First-principles data

Formula	Symmetry	Theory	Remark	Result	experiment
zirconium arsenide (Zr$_{3}$As)	Pm$\bar{3}$n	DFT-PBEsol	-	Poisson's ratio (Voigt–Reuss–Hill average) 0.348; longitudinal wave velocity of the polycrystalline aggregate 4.752 km s⁻¹; aggregate shear-wave velocity V$_{S}$ 2.296 km s⁻¹; Debye temperature Θ$_{D}$ from the average sound velocity 285.1 K	-
iridium yttrium fluoride (IrYF$_{6}$)	R$\bar{3}$	DFT-PBEsol	doubtful	Poisson's ratio (Voigt–Reuss–Hill average) -0.124; hole effective mass m$_{h}$* harmonically averaged over directions 4.311 m_e	-
C	Fd$\bar{3}$m	DFT-PBEsol	-	Poisson's ratio (Voigt–Reuss–Hill average) 0.079; H$_{V}$ (empirical estimate) 79.65 GPa; longitudinal wave velocity of the polycrystalline aggregate 18.03 km s⁻¹; aggregate shear-wave velocity V$_{S}$ 12.19 km s⁻¹; Debye temperature Θ$_{D}$ from the average sound velocity 2227 K	Poisson's ratio 0.07 (diamond, 298 K), Vickers hardness 10000 kgf/mm² (diamond), longitudinal speed of sound 18 km/s (diamond, 293 K), transverse speed of sound 12.8 km/s (diamond), Debye temperature 1860 K (diamond, approximate value)
MgNbRuAl intermetallic	F$\bar{4}$3m	DFT-PBEsol	-	Poisson's ratio (Voigt–Reuss–Hill average) 0.310; longitudinal wave velocity of the polycrystalline aggregate 6.261 km s⁻¹; aggregate shear-wave velocity V$_{S}$ 3.287 km s⁻¹; Debye temperature Θ$_{D}$ from the average sound velocity 441.0 K	-